Simulation summary

ScOs2Sb in Fm-3m was studied in r2SCAN meta-GGA, where its shear modulus equals 117 GPa and its Young modulus equals 300 GPa. Within r2SCAN+rVV10, CsSnSe3 in No. 2 is found to have a gravimetric heat capacity at constant volume (298 K) of 0.247 J g⁻¹ K⁻¹.